DFT results

[r2SCAN shifted to the HSE06 gap] AgTiO3 (space group P-1): long-wavelength limit of the optical refractive index n_∞ = 2.95, optical permittivity ε_opt = 8.69, refractive index at 589 nm = 2.52, long-wavelength birefringence = 0.954, Δn at 589 nm = 0.890, direct absorption edge (α = 1 μm⁻¹) = 1.30 eV
[HSE06] K2Ba5Sb3As (space group Cmcm): calculated min. direct gap = 1.04 eV, calculated electronic band gap E_g with SOC included = 0.96 eV
[r2SCAN+rVV10 with HSE06 band edges] Fd-3m carbon (110) covered by F-43m zinc sulfide (110): valence band discontinuity ΔE_v (positive if higher in the film) = -0.630 eV, conduction band discontinuity ΔE_c (positive if higher in the film) = -2.53 eV
[HSEsol] Cd5ZnTe6 (10-10) surface (space group P31m), 13.6 Å thin film: calculated band-gap energy = 2.10 eV